DFT results

We ran r2SCAN+U+rVV10 on the (001) surface of Ni(N2H5)2(SO4)2 (P-1) (ending in H over H and 2 O) and found that its site-projected magnetic moment of the outermost Ni atoms is 1.71 Bohr magnetons.